Within PBEsol, MgScTiCSn in Pmmm, #47 (+1.5% axial strain in the [010] direction) (remark: without LO-TO splitting) is found to have a highest-frequency Γ mode without LO–TO splitting of 571 1/cm. Within r²SCAN, Ti5Ga2Te2 in Cmce is found to have a density of states at the Fermi energy including spin-orbit interaction of 0.43 per eV per atom. Within r²SCAN, the (100) surface of Mg4Ag2In5 in P2/m (ending in In over In and In and, on the other side, ending in Mg over Mg and In) is found to have a mean E_surf of 0.58 J/m2 and a mean direction-averaged surface stress (tensile positive) of 1.0 N/m. Within PBEsol, InGa4Al2P7 in R3m (remark: doubtful) is found to have an orientationally averaged electronic relative permittivity ε_r,∞ of 10.04, a mean phonon thermal conductivity κ_ph at a temperature of 300 K of 31.01 W m-1 K-1, a lattice thermal conductivity κ_⊥ (normal to c) at 300 K of 36.69 W m-1 K-1, a c-axis lattice thermal conductivity at 300 K of 19.67 W m-1 K-1, an average lattice thermal conductivity of the isotopically pure crystal at 300 K of 31.84 W m-1 K-1 and a long-wavelength refractive index n_∞ averaged over polarisation directions of 3.168. Tl2CeNp2S6 in C2/m, #12 was studied in r2SCAN+rVV10, where its number of 6d electrons per neptunium atom in filled states equals 2.0, its number of 5f electrons per neptunium atom in filled states equals 4.1, its band center ε_5f − E_VBM of occupied Np states equals -0.64 eV, its number of 3p electrons per sulfur atom in filled states equals 4.5 and its band center ε_3p − E_VBM of occupied S states equals -2.81 eV. C30H8F10N4 in P-1, #2 was studied in HSE06, where its calculated bandgap energy equals 1.8 eV. Cu2InFeSe4 in I-42m was studied in PBEsol, where its minimum optical phonon frequency ω_min at the Γ point (imaginary modes negative) equals 59.98 1/cm. Within HSE06, a (101)-oriented surface of La2Ni2Ag in P4/mbm, #127 (t_film = 10.1 Å) is found to have a density of states N(E) averaged over approximately E_F ± 0.2 eV of 0.568 states/eV per atom.